{"formula": "SiGeC3", "sg": "Cm, monoclinic", "xc": "HSE", "Si–neighbour distance averaged over the 2 closest atoms [Å]": 1.882, "Ge–neighbour distance averaged over the 2 closest atoms [Å]": 1.944}